Calculated properties

Task: estimate the r²SCAN result for Zr2Ba3O7(1 0 0) (I4/mmm, no. 139) (Zr2Ba3O7-terminated, with Zr2Ba3O7 beneath).
Answer: shift of the outer Ba atoms toward the vacuum, relative to the slab midplane -0.15 angstrom and shift of the outer Zr atoms toward the vacuum, relative to the slab midplane -0.13 angstrom

Q: What does r2SCAN with HSE06 band edges give for Cl on Se's site in CuAuSe4 (P21/m) (site 2e at 0.65 0.25 0.07) (remark: further charges may be stable)?
A: The (+/0) level relative to the valence band maximum is 0.47 eV and the (+/0) level's depth below the conduction band minimum is 0.02 eV.

Q: What does r²SCAN give for a complex of a hydrogen interstitial defect and a nitrogen self-interstitial (H_i–N_i) in AlN (remark: H_i–N_i(-4) may not be converged)?
A: The (2-/4-) level relative to the valence band maximum is 4.79 eV.

Q: What does r2SCAN shifted to the HSE06 gap give for 54R-ZnS?
A: The long-wavelength limit of the optical refractive index n∞ is 2.28, the ε∞ is 5.21, the refractive index at a wavelength of 589 nm is 2.37, the optical birefringence (λ → ∞) is 0.002, the 589 nm birefringence is 0.003 and the νd is 20.
When ZnS (phase not stated) is measured, the refractive index is 2.36 (at 600 nm). When ZnS (wurtzite, P63mc) is measured, the size of the birefringence is 0.004 (single crystal, at 1400 nm). When ZnS (zincblende, F-43m) is measured, the electronic permittivity is 5.07.

Task: estimate the MS-PBEl result for Sn4MgN5 (Immm, no. 71).
Answer: calculated energy gap 0.0 eV

Q: What does HSE06 give for AlCrS3 (Cmc21, no. 36) (in the CrAlSe3 lattice)?
A: The magnetization M is 0.6 Bohr magnetons per atom.

Q: What does r²SCAN give for Cu4KAs2 (R-3m, no. 166)?
A: The shear elastic modulus is 22.2 GPa, the E-modulus is 59.4 GPa, the Poisson coefficient is 0.34, the ρ_calc is 5.90 g/cm³, the incompressibility K is 56.0 GPa and the elastic anisotropy index Aᵁ is 4.8.

Task: estimate the HSE06 result for a hafnium–oxygen divacancy (V_Hf–V_O) in monoclinic HfO2 (P21/c, no. 14) (remark: the host may rearrange around v_Hf–v_O(0)).
Answer: (0/2-) level relative to the valence band maximum 1.66 eV and (0/2-) level's depth below the conduction band minimum 4.03 eV

Q: What does r2SCAN+rVV10 give for PtNa2Br4 (I4/mmm, no. 139)?
A: The electron eff. mass (ab plane) is 0.45 mₑ and the electron m* (∥ c) is 6.0 mₑ.

Task: estimate the r²SCAN result for Sr2Au3ZnGa4 (P-4m2).
Answer: shear elastic modulus 25.4 GPa, E-modulus 68.4 GPa, Poisson coefficient 0.35, ρ_calc 8.76 g/cm³, incompressibility K 74.4 GPa and elastic anisotropy index Aᵁ 0.37

Task: estimate the r²SCAN result for NiScGe (Pnma, no. 62).
Answer: zz component of the Sc electric-field-gradient tensor in its principal axis system -0.62 ×10²¹ V/m², η of the EFG at Sc 0.56, Sc NQCC (absolute value) 3.29 MHz, Sc NQR frequency ν_NQR (highest line) 0.682 MHz, zz component of the Ni electric-field-gradient tensor in its principal axis system 2.40 ×10²¹ V/m² and η of the EFG at Ni 0.77

Task: estimate the HSE06+SOC result for p-type carriers in NbAgS3 (Cmcm, no. 63).
Answer: S (300 K, doping 1e+18 cm⁻³) 415 uV/K, S (300 K, doping 1e+19 cm⁻³) 225 uV/K, S (300 K, doping 1e+20 cm⁻³) 73 uV/K and S (300 K, doping 1e+21 cm⁻³) 26 uV/K

Q: What does r²SCAN give for Ru5MnV6 (Immm, no. 71)?
A: The N(EF) is 0.94 per eV per atom.

Q: What does HSE06 give for MgCs2H4 (I4/mmm, no. 139) ((100)-plane biaxial strain: -1.2%)?
A: The calculated minimum vertical band gap is 4.245 eV.

Q: What does HSE06 give for Rb6GeBr8 (R-3, no. 148)?
A: The calculated minimum vertical gap between the valence and conduction bands is 4.61 eV and the calculated SOC-corrected band gap is 4.47 eV.

Task: estimate the r²SCAN result for the 189Os Mössbauer spectrum of OsSr3NaO6 (R-3c, no. 167).
Answer: Os IS (vs. 189Ir source) -0.19 mm/s